crystal, space group, method, unit-cell volume [Å³], number of formula units Z
Ta4AsP3, Cm, SOGGA, 251.4, 2